Computed values

- PdTeI in P42/mmc: r2SCAN+rVV10 ε1 at 633 nm 5.6, imaginary part of the relative permittivity at 633 nm 15